Compound; Space group; System; Functional; Remark; Result
FrPt(SO4)2; P-1; -; r²SCAN shifted to the HSE06 gap; -; "calculated onset above band gap 0.09 eV; efficiency of an ideal solar cell 0.5 μm thick by direct absorption 24.7 %"
amorphous Al63Si37 oxynitride with 50% N; -; -; r²SCAN+rVV10; "a learned potential made the glass; this method failed its lab check; its conductivities tend to be low"; "Allen-Feldman thermal conductivity at 300 K 1.41 W/(m K); thermal diffusivity at 300 K 0.617 mm²/s"
Ba2CaUO6; C2/m; Nb_U; r²SCAN with HSE06 band edges; -; "zero phonon line (electron capture at charge 0) 3.07 eV; relaxation energy (electron capture at charge 0) 1.05 eV; mean phonon energy (electron capture at charge 0) 45 meV; lower bound on the Huang Rhys factor (electron capture at charge 0) 23.3; classical barrier to nonradiative capture (electron capture at charge 0) 0.97 eV; emission peak if radiative (electron capture at charge 0) 2.02 eV"
GaPTeSe3; P1; -; r²SCAN and r²SCAN+rVV10; -; static permittivity 10
P4/nmm ZrS(001) on F-43m InSb(110); -; -; r²SCAN+rVV10; -; "shortest distance across 2.99 Å; interface dipole -1.21 eV"
Fr3NaLi2(BO3)2; P-1; -; r2SCAN meta-GGA; -; "mean Bader basin volume (Fr) 38.2 Å³; mean Bader basin volume (Na) 9.0 Å³; mean Bader basin volume (Li) 3.1 Å³; mean Bader basin volume (B) 1.7 Å³; mean Bader basin volume (O) 18.9 Å³"
Nb2WMn; P4/mmm; -; r2SCAN meta-GGA; -; "permittivity at 633 nm (ε1) -3.9; permittivity at 633 nm (ε2) 28"
K2BaRuO4; I-4m2; -; r2SCAN meta-GGA; -; volume 17 Å³ per atom
HfZr3BN3; Pm-3m; -; r2SCAN meta-GGA; -; "colour CIELAB (L*) 73; colour CIELAB (a*) 2; colour CIELAB (b*) 12; colour CIELAB (C*) 12"
Zr3Pt2PdZn3; P-62m; -; DFT (PBEsol); -; volume 17 Å³ per atom
CuZrTiSe4; Imma; -; r2SCAN meta-GGA; -; "nearest neighbours (Cu–Se) 2.38 Å; nearest neighbours (Ti–Se) 2.62 Å; nearest neighbours (Zr–Se) 2.69 Å"
Np2CmO6; P-3m1; -; HSE06 hybrid DFT; -; calculated band gap 0.4 eV
RhCuZnIn; F-43m; -; r2SCAN meta-GGA; metallic, and in good metals electrons carry most of the heat; "bulk over shear modulus 6.16; longitudinal sound speed 4.29 km/s; transverse sound speed 1.57 km/s; mean sound speed 1.78 km/s; Debye temperature 216 K; minimum lattice thermal conductivity 0.69 W/(m K)"
C18H18ClFeN; P-1; -; r²SCAN+rVV10; -; "mean Bader basin volume (N) 10.7 Å³; mean Bader basin volume (H) 6.3 Å³; mean Bader basin volume (Fe) 10.2 Å³; mean Bader basin volume (C) 10.2 Å³; mean Bader basin volume (Cl) 29.4 Å³"
MgGaAlTe4; I-4; -; r2SCAN meta-GGA; -; "shear modulus 17 GPa; Young's modulus 43 GPa"
Na3BN2; P21/c; absolute temperature 300 K; r2SCAN meta-GGA; -; "frequency below which heat is carried (50%) 66 cm-1; frequency below which heat is carried (90%) 191 cm-1"